Calculated properties

Bi4Te3 (space group C2/m); PBE+D3(BJ); unit cell volume (14 atoms): 474.4 Å³; volume per atom: 33.89 Å³
Cu; DFT-PBE; cell volume (4 atoms): 48.00 Å³; volume per atom: 12.00 Å³